According to r2SCAN+rVV10, ScI3Cl2 [C2/m] has a ρ of 4.21 g/cm^3 and a cohesive energy per atom of 3.24 eV atom⁻¹.

According to rev-vdW-DF2, SbAs4 [R-3m] has a ρ of 6.37 g/cm^3 and a density of states at the Fermi energy of 0.461 per eV per atom.

According to r2SCAN+rVV10, TlSb [P21/c] has a ρ of 8.44 g/cm^3, a cohesive energy per atom of 2.55 eV atom⁻¹ and a density of states at the Fermi energy of 0.15 per eV per atom.

According to r2SCAN+rVV10, EuGe [Cmcm] has a ρ of 7.27 g/cm^3, a cohesive energy per atom of 4.07 eV atom⁻¹ and a density of states at the Fermi energy of 0.82 per eV per atom.

At the DFT-r2SCAN level, Th2BaSi6 [P6/mmm] shows a ρ of 6.47 g/cm^3, an energy relative to the most stable decomposition products of 45 meV/atom, a cohesive energy per atom of 5.18 eV atom⁻¹ and a density of states at the Fermi energy of 0.59 per eV per atom.

According to r2SCAN+rVV10, InAg3Tl2Te4 [P42/mcm] has a ρ of 7.73 g/cm^3, an energy relative to the most stable decomposition products of 42 meV/atom and a cohesive energy per atom of 2.93 eV atom⁻¹.

At the r2SCAN+U level, CeMgF6 [P42/m] shows a ρ of 4.68 g/cm^3 and an energy relative to the most stable decomposition products of 36 meV/atom.

According to r2SCAN+rVV10, FrIF [P21/c] has a ρ of 5.93 g/cm^3 and an energy relative to the most stable decomposition products of 28 meV/atom.

According to DFT-r2SCAN, ThBe2C2 [P-3m1] has a ρ of 7.55 g/cm^3, an energy relative to the most stable decomposition products of 205 meV/atom and a cohesive energy per atom of 5.88 eV atom⁻¹.

At the DFT-r2SCAN level, Mo2Ca5As4S2 [C2/m] shows a ρ of 3.97 g/cm^3, an energy relative to the most stable decomposition products of 151 meV/atom and a cohesive energy per atom of 4.26 eV atom⁻¹.

According to DFT-r2SCAN, In2Rh3La [P6/mmm] has a ρ of 9.36 g/cm^3, a cohesive energy per atom of 4.74 eV atom⁻¹ and a density of states at the Fermi energy of 0.72 per eV per atom.

At the DFT-r2SCAN level, Mn3CN [C2/m] shows a ρ of 6.17 g/cm^3, a cohesive energy per atom of 4.69 eV atom⁻¹ and a density of states at the Fermi energy of 0.276 per eV per atom.

According to r2SCAN+U, V2O3F4 [P1] has a ρ of 2.77 g/cm^3 and an energy relative to the most stable decomposition products of 42 meV/atom.

At the r2SCAN+U level, V2CrCsO7 [P2/c] shows a ρ of 4.52 g/cm^3 and an energy relative to the most stable decomposition products of 14 meV/atom.

According to DFT-r2SCAN, FeGeO3 clinopyroxene [C2/c] has a ρ of 5.18 g/cm^3, an energy relative to the most stable decomposition products of 65 meV/atom and a cohesive energy per atom of 5.02 eV atom⁻¹.

According to DFT-r2SCAN, LiSrSb [Pnma] has a ρ of 4.35 g/cm^3, an energy relative to the most stable decomposition products of -86 meV/atom and a cohesive energy per atom of 3.11 eV atom⁻¹.

According to DFT-r2SCAN, NaBa2BO3F2 [P-421m] has a ρ of 4.83 g/cm^3, an energy relative to the most stable decomposition products of 78 meV/atom and a cohesive energy per atom of 5.55 eV atom⁻¹.

At the r2SCAN+rVV10 level, Zn2NF [Pmc21] shows a ρ of 5.31 g/cm^3, an energy relative to the most stable decomposition products of 8 meV/atom and a cohesive energy per atom of 3.28 eV atom⁻¹.

At the DFT-r2SCAN level, Bi2BaS4 [Pnma] shows a ρ of 5.90 g/cm^3 and a cohesive energy per atom of 3.69 eV atom⁻¹.

According to DFT-r2SCAN, Rh6Nb2B [I4/mmm] has a ρ of 10.90 g/cm^3, an energy relative to the most stable decomposition products of 22 meV/atom, a cohesive energy per atom of 6.30 eV atom⁻¹ and a density of states at the Fermi energy of 0.55 per eV per atom.

At the DFT-r2SCAN level, V2O5 [C2/m] shows a ρ of 3.38 g/cm^3 and a cohesive energy per atom of 5.83 eV atom⁻¹. As measured, V2O5 (Pmmn) has a cohesive energy of 5.68 eV per atom (atomization enthalpy at 298 K, from measured heats, thermochemical cycle). As measured, V2O5 (shcherbinaite, Pmmn) has a density of 3.36 g/cm³ (synthetic).

At the DFT-PBEsol level, Al14Ti2CaSi6 [Fd-3m] shows a ρ of 3.07 g/cm^3 and a density of states at the Fermi energy of 0.44 per eV per atom.

At the DFT-r2SCAN level, FeLa2LiO6 [R-3] shows a ρ of 6.46 g/cm^3, an energy relative to the most stable decomposition products of -73 meV/atom and a cohesive energy per atom of 5.89 eV atom⁻¹.

According to DFT-PBE, Mg2EuN2 [P-3m1] has a ρ of 5.37 g/cm^3, a cohesive energy per atom of 3.84 eV atom⁻¹ and a density of states at the Fermi energy of 0.35 per eV per atom.